Computed values

Fr2Cd2Te2S (C2/m) was studied in r2SCAN+rVV10, where its energy above the convex hull equals 11 meV atom⁻¹, its density ρ equals 5.99 g cm⁻³ and its ΔH<sub>f</sub> (incl. SOC) equals -0.968 eV per atom. Within r2SCAN+rVV10, Rb2Mg2InBr7 (I4/mmm) is found to have an energy above the convex hull of 39 meV atom⁻¹, an energy of cohesion of 3.15 eV per atom and a density ρ of 3.94 g cm⁻³. Within r2SCAN, KCm<sub>2</sub>NbO<sub>6</sub> (C2/m) is found to have an energy above the convex hull of 0.0 meV atom⁻¹, an energy of cohesion of 6.35 eV per atom, a density ρ of 8.03 g cm⁻³, a net magnetic moment of 0.00 μB per formula unit and a ΔH<sub>f</sub> (incl. SOC) of -3.148 eV per atom. Within r2SCAN+rVV10, Cs3TeF (Pm-3m) is found to have an energy above the convex hull of 0.0 meV atom⁻¹, an energy of cohesion of 3.12 eV per atom, a density ρ of 4.70 g cm⁻³ and a ΔH<sub>f</sub> (incl. SOC) of -1.969 eV per atom. LiCu<sub>2</sub>PdCl<sub>6</sub> (P1) was studied in r2SCAN, where its energy above the convex hull equals 53 meV atom⁻¹, its energy of cohesion equals 3.04 eV per atom and its density ρ equals 3.51 g cm⁻³. Within r2SCAN+rVV10, Rb<sub>2</sub>P<sub>2</sub>S<sub>6</sub> (Immm) is found to have an energy above the convex hull of 0.0 meV atom⁻¹, an energy of cohesion of 3.54 eV per atom and a density ρ of 2.65 g cm⁻³. Within r2SCAN+rVV10, Cs<sub>3</sub>KMo<sub>2</sub>S<sub>8</sub> (P-3m1) is found to have an energy above the convex hull of 45 meV atom⁻¹, an energy of cohesion of 3.97 eV per atom and a density ρ of 3.18 g cm⁻³. La<sub>2</sub>OSeF<sub>2</sub> (P6<sub>3</sub>/m) was studied in r2SCAN, where its energy above the convex hull equals 0.0 meV atom⁻¹, its energy of cohesion equals 6.28 eV per atom and its density ρ equals 5.97 g cm⁻³. KBiMgSe<sub>3</sub> (P2<sub>1</sub>/m) was studied in r2SCAN+rVV10, where its energy above the convex hull equals 54 meV atom⁻¹, its energy of cohesion equals 3.29 eV per atom, its density ρ equals 4.60 g cm⁻³ and its ΔH<sub>f</sub> (incl. SOC) equals -1.008 eV per atom. BaLaCuSe<sub>3</sub> (Pnma) was studied in r2SCAN+rVV10, where its energy above the convex hull equals 0.0 meV atom⁻¹, its energy of cohesion equals 5.00 eV per atom and its density ρ equals 6.08 g cm⁻³. Ca<sub>3</sub>ZnO<sub>4</sub> (P4/mmm) was studied in r2SCAN, where its energy above the convex hull equals 84 meV atom⁻¹, its energy of cohesion equals 5.13 eV per atom and its density ρ equals 4.04 g cm⁻³. Cu<sub>3</sub>GeO<sub>2</sub>(PO<sub>4</sub>)<sub>2</sub> (P2<sub>1</sub>/m) was studied in r2SCAN, where its energy above the convex hull equals 17 meV atom⁻¹, its energy of cohesion equals 4.85 eV per atom and its density ρ equals 4.47 g cm⁻³. Within r2SCAN+rVV10, C<sub>17</sub>H<sub>18</sub>N<sub>2</sub>OS (P-1) is found to have an energy above the convex hull of 147 meV atom⁻¹, an energy of cohesion of 4.94 eV per atom and a density ρ of 1.32 g cm⁻³. LiLuSiO<sub>4</sub> (lithium lutetium silicate) (Pnma) was studied in r2SCAN, where its energy above the convex hull equals 0.0 meV atom⁻¹, its energy of cohesion equals 6.38 eV per atom and its density ρ equals 5.62 g cm⁻³. ordered Ca<sub>3</sub>Sb<sub>1.5</sub>P<sub>0.5</sub> (P2<sub>1</sub>/c) was studied in r2SCAN+rVV10, where its energy above the convex hull equals 63 meV atom⁻¹, its energy of cohesion equals 3.71 eV per atom, its density ρ equals 3.24 g cm⁻³ and its ΔH<sub>f</sub> (incl. SOC) equals -1.191 eV per atom. In the lab, Sr11InSb9 (Iba2) shows a density of 5.086 g/cm³ (orthorhombic, 120 K, X-ray density). Sr11InSb9 (Iba2) was studied in r2SCAN+rVV10, where its energy above the convex hull equals 0.0 meV atom⁻¹, its energy of cohesion equals 3.57 eV per atom, its density ρ equals 5.04 g cm⁻³ and its ΔH<sub>f</sub> (incl. SOC) equals -1.229 eV per atom. Within r2SCAN, ZnTa<sub>2</sub>(P<sub>2</sub>O<sub>7</sub>)<sub>3</sub> (P2<sub>1</sub>/c) is found to have an energy above the convex hull of 0.0 meV atom⁻¹, an energy of cohesion of 5.75 eV per atom, a density ρ of 3.97 g cm⁻³ and a ΔH<sub>f</sub> (incl. SOC) of -2.499 eV per atom. Rb<sub>3</sub>La<sub>2</sub>InS<sub>6</sub> (C2/m) was studied in r2SCAN+rVV10, where its energy above the convex hull equals 63 meV atom⁻¹, its energy of cohesion equals 4.46 eV per atom and its density ρ equals 4.06 g cm⁻³. Within r2SCAN, CuMgTi(PO<sub>4</sub>)<sub>3</sub> (R3c) is found to have an energy above the convex hull of 53 meV atom⁻¹, an energy of cohesion of 5.41 eV per atom and a density ρ of 3.29 g cm⁻³. Within r2SCAN, NaPuF5 (P-1) is found to have an energy above the convex hull of 58 meV atom⁻¹, an energy of cohesion of 4.87 eV per atom and a density ρ of 6.15 g cm⁻³. Within r2SCAN+rVV10, Cs<sub>3</sub>KSb<sub>2</sub>O<sub>5</sub> (Cm) is found to have an energy above the convex hull of 21 meV atom⁻¹, an energy of cohesion of 3.79 eV per atom, a density ρ of 4.67 g cm⁻³ and a ΔH<sub>f</sub> (incl. SOC) of -1.683 eV per atom. Within r2SCAN, Fr<sub>2</sub>(O<sub>2</sub>)F<sub>6</sub> (P1) is found to have an energy above the convex hull of 19 meV atom⁻¹, a density ρ of 4.63 g cm⁻³ and a ΔH<sub>f</sub> (incl. SOC) of -1.207 eV per atom. C<sub>12</sub>H<sub>11</sub>IN<sub>2</sub>S (Cc) was studied in r2SCAN+rVV10, where its energy above the convex hull equals 228 meV atom⁻¹, its energy of cohesion equals 4.90 eV per atom, its density ρ equals 1.88 g cm⁻³ and its ΔH<sub>f</sub> (incl. SOC) equals 0.004 eV per atom. BaSr(SO<sub>4</sub>)<sub>2</sub> (P-3m1) was studied in r2SCAN, where its energy above the convex hull equals 62 meV atom⁻¹, its energy of cohesion equals 5.08 eV per atom and its density ρ equals 3.40 g cm⁻³. Na<sub>2</sub>TlVCl<sub>6</sub> (P1) was studied in r2SCAN+U+rVV10, where its energy above the convex hull equals 50 meV atom⁻¹, its density ρ equals 3.36 g cm⁻³ and its ΔH<sub>f</sub> (incl. SOC) equals -1.618 eV per atom. In(SeO<sub>3</sub>)(OH) (P-1) was studied in r2SCAN, where its energy above the convex hull equals 0.0 meV atom⁻¹, its energy of cohesion equals 3.92 eV per atom and its density ρ equals 4.71 g cm⁻³. BaPbF<sub>4</sub> (P4/mmm) was studied in r2SCAN, where its energy above the convex hull equals 7 meV atom⁻¹, its energy of cohesion equals 4.76 eV per atom, its density ρ equals 6.29 g cm⁻³ and its ΔH<sub>f</sub> (incl. SOC) equals -3.298 eV per atom. Within r2SCAN, Nb2Rh2InSb (I-42d) is found to have an energy above the convex hull of 0.0 meV atom⁻¹, an energy of cohesion of 5.32 eV per atom, a density ρ of 8.91 g cm⁻³ and a ΔH<sub>f</sub> (incl. SOC) of -0.536 eV per atom. NaCuIn<sub>2</sub>S<sub>4</sub> (I-4) was studied in r2SCAN, where its energy above the convex hull equals 52 meV atom⁻¹, its energy of cohesion equals 3.52 eV per atom and its density ρ equals 3.89 g cm⁻³. Na3CeEr2S6 (C2/m) was studied in r2SCAN (remark: 4f levels left out), where its energy above the convex hull equals 7 meV atom⁻¹, its density ρ equals 4.42 g cm⁻³ and its total magnetic moment without the Er 4f contribution equals 0.00 μB per formula unit. Within r2SCAN+rVV10, C<sub>16</sub>H<sub>12</sub>F<sub>3</sub>NO<sub>2</sub> (P-1) is found to have an energy above the convex hull of 362 meV atom⁻¹, an energy of cohesion of 5.07 eV per atom and a density ρ of 1.52 g cm⁻³. Within r2SCAN+rVV10, RaGdAgTe<sub>3</sub> (Cmcm) is found to have an energy above the convex hull of 0.0 meV atom⁻¹, an energy of cohesion of 4.23 eV per atom, a density ρ of 7.24 g cm⁻³ and a ΔH<sub>f</sub> (incl. SOC) of -1.448 eV per atom.